DFT results

Formula & Space group & Theory & Result \\
\hline
In2Al4As5Sb & P3m1 & PET-OMat-S (machine-learned potential) & cell volume (Z = 1) 318.7 Å³ \\
CuNbRuTa & P2/m & MACE-MPA-0 (machine-learned potential) & unit cell volume (4 atoms) 61.44 Å³ \\
Ca7HgMo8O32 & I-4 & r²SCANh & conventional cell volume (96 atoms) 1237 Å³ \\
MoNbV2 & F-43m & BLYP & unit cell volume 252.8 Å³; number of atoms in the cell 16 \\
Be2F6Mn & C2/c & r²SCAN+U+rVV10 & cell volume 419.8 Å³; number of formula units Z 4 \\
La6Pd13Zn4 & Im-3m & r²SCAN & unit-cell volume (Z = 2) 916.3 Å³ \\
rock-salt NV & - & r²SCAN & conventional cell volume (8 atoms) 71.36 Å³; volume per atom 8.920 Å³ \\
BaSr2Sn3O9 & Cmmm & MACE-MPA-0 (machine-learned potential) & unit cell volume 423.8 Å³; number of atoms in the cell 30 \\
TaRhPt2 & P4/mmm & r²SCAN+rVV10+SOC & unit-cell volume 60.12 Å³; number of formula units Z 1 \\
CHfMoN & Pmn21 & BEEF-vdW & volume of the conventional unit cell (8 atoms) 92.64 Å³ \\
Be2SnTe5Zn2 & Imm2 & r²SCAN & unit-cell volume 565.2 Å³; number of formula units Z 2 \\
AgSr2Zn & P4/mmm & MACE-MPA-0 (machine-learned potential) & cell volume 122.6 Å³; number of formula units Z 1 \\
Mg3HgO4 & P3m1 & WC & conventional cell volume (8 atoms) 106.7 Å³ \\
HIPbS & C2/m & rVV10 & unit cell volume (Z = 4) 425.4 Å³ \\
Ga2LiNaTe4 & I-4 & PET-OMAD-S+D3(BJ) (machine-learned potential) & unit cell volume (16 atoms) 479.3 Å³ \\
Ag2CdTiSe2Te2 & Fmm2 & HSE & unit-cell volume (32 atoms) 949.1 Å³ \\